Computed values

WSrO2N [Pmma] was studied in r2SCAN, for the best-conducting or the mean polarisation, where its lowest plasmon energy (best-conducting or mean polarization) equals 2.28 eV. V5Ge [Cmmm] was studied in r2SCAN, for the best-conducting or the mean polarisation (remark: above a zero of ε1 at 0.80 eV that is too damped to count), where its lowest plasmon energy (best-conducting or mean polarization) equals 20.35 eV.